NH4FeCl4 (I41/a); r2SCAN+U+rVV10; unit cell volume (40 atoms): 700.0 Å³
Cs3PSe4 (#62); r2SCAN; volume of the conventional unit cell (32 atoms): 1223 Å³; volume per atom: 38.21 Å³